Formula  Space group  Method  Remark  Result
Rb2MnNp2Te6  C2/m  r2SCAN+rVV10  -  degree of transport spin polarisation 100 %
Ag2CdSnS4  Pm  r2SCAN + SOC  The undoped crystal's own electrons and holes change the coefficient by 10 μV/K or more up to 10²⁰ per cm³ at 300 K, up to 10²⁰ at 600 K and up to 10²⁰ at 900 K, and the second set's often at heavier doping and lower temperature too. Those values, of which some even have their sign reversed, hang on the gap, and on giving electrons and holes the same relaxation time. r2SCAN can close a real gap. HSE06 gives these bands a gap of 0.41 eV  intrinsic Seebeck coefficient along the direction of highest electrical conductivity at room temperature 5 uV/K; intrinsic Seebeck coefficient along the direction of highest electrical conductivity at 600 K -19 uV/K; intrinsic Seebeck coefficient along the direction of highest electrical conductivity at 900 K -57 uV/K; Seebeck coefficient S of the undoped material at room temperature along the axis of second-highest conductivity -62 uV/K; Seebeck coefficient S of the undoped material at 600 K along the axis of second-highest conductivity -51 uV/K; Seebeck coefficient S of the undoped material at 900 K along the axis of second-highest conductivity -34 uV/K